Computed values

When Fe2Ni3Cu [P4/mmm] is calculated with GGA-PBEsol, the volume of the unit cell is 64.66 Å³ and the number of formula units Z is 1.
When InGaSb4 [C2/m] is calculated with r2SCAN+rVV10, the unit cell volume is 2972 Å³, the number of formula units Z is 16 and the volume per atom is 30.96 Å³.
When InAlSbAs [R3m] is calculated with revPBE, the conventional cell volume (hexagonal axes) is 362.6 Å³ and the number of atoms in the cell is 12.
When Ag8Ga8TeSe7S8 [P1] is calculated with r2SCANh, the unit cell volume is 747.8 Å³ and the number of atoms in the cell is 32.
We ran MACE-MPA-0 (machine-learned potential) on LaAlTe2 [P1] and found that its conventional cell volume is 119.1 Å³, its number of formula units Z is 1 and its volume per atom is 29.78 Å³.
When chalcopyrite MgSnAs2 is calculated with PET-OMAD-S (machine-learned potential), the cell volume is 441.2 Å³ and the number of formula units Z is 4.
When In2Ge [P3m1] is calculated with r²SCAN, the volume of the conventional unit cell (78 atoms) is 2046 Å³ and the volume per atom is 26.23 Å³.
We ran r²SCAN on W2GeSiO8 [Imm2] and found that its unit cell volume is 237.6 Å³, its number of formula units Z is 2 and its volume per atom is 9.900 Å³.
We ran PET-OMat-S (machine-learned potential) on Pd6TeSe5 [R32] and found that its unit-cell volume (hexagonal axes, 36 atoms) is 695.2 Å³.
We ran r²SCAN on TaCrH3 [P4/nmm] and found that its cell volume V (10 atoms) is 84.20 Å³ and its volume per atom is 8.420 Å³.
When Ru3Ir2Co [P-3m1] is calculated with GGA-PBEsol, the cell volume is 79.07 Å³ and the number of atoms in the cell is 6.
We ran HSEsol on ZrRuIrGa [Pmmm] and found that its volume of the unit cell (Z = 1) is 60.08 Å³ and its volume per atom is 15.02 Å³.